First-principles data

[r²SCAN] AlZn3Ba3 (Cmcm): K_0 = 24 GPa
[r²SCAN] Ca2RuCu3Ga4 (P-4m2): K_0 = 89 GPa
[r2SCAN+rVV10] BeCN2 (I-42d): K_0 = 115 GPa
[r²SCAN] Ti2Ge (I4/mcm): K_0 = 139 GPa
[r²SCAN] Sn2Pd4MgSc (R-3m): K_0 = 130 GPa
[GGA-PBEsol] CuAgK2Te2 (P-6m2): K_0 = 30 GPa
[r²SCAN] Cd2ZnS3 (Imm2): K_0 = 66 GPa
[r2SCAN+rVV10] rhombohedral graphite (C) (R-3m), no spin: K_0 = 164 GPa [experiment: C (diamond, Fd-3m): bulk modulus 442 GPa]
[r²SCAN] Ga3AgSc2 (Pmm2): K_0 = 92 GPa
[GGA-PBEsol] TiNbSnC (P-3m1): K_0 = 157 GPa
[r²SCAN] Ti6NS2 (C2/m): K_0 = 166 GPa
[r2SCAN+rVV10] Zn2CdMg2Te5 (C2): K_0 = 44 GPa
[r²SCAN] barium metaplumbate (Imma): K_0 = 118 GPa
[r²SCAN] D024 Pd3Ti: K_0 = 198 GPa
[SevenNet-0 (machine-learned potential)] Cu2CdSiSe2Te2 (C2): K_0 = 48 GPa
[r²SCAN] Ca5Zn4Ge (P4/mmm): K_0 = 39 GPa
[r²SCAN] NbSnS2 (P6_3/mmc): K_0 = 76 GPa
[rVV10] CSe2 (Cmce), at 0.5 GPa: K_0 = 13 GPa
[r²SCAN] IrNbP (P-62m): K_0 = 253 GPa
[SevenNet-l3i5 (machine-learned potential)] Fe2BiScO6 (R3): K_0 = 137 GPa
[r²SCAN] ScNiON (P4/mmm): K_0 = 210 GPa
[r²SCAN] Ag3CrS4 (I-42m): K_0 = 62 GPa
[r²SCAN] OsBa3O7 (P4/mbm): K_0 = 83 GPa
[r²SCAN] Al8Mn4La (I4/mmm): K_0 = 88 GPa